With r2SCAN, we obtain for largely disordered AlPb on amorphous ZrO2 with 2 O/nm² between them (remark: a learned potential made the glass; this method failed its lab check) an effective work function (EWF) of 3.888 eV. With PBEsol, we obtain for Bi1 Cd2 K1 Na1 Sb1 (Cm, No. 8) a density of electronic states g(E) within roughly 0.4 eV on either side of the Fermi level of 0.104 states/eV per atom.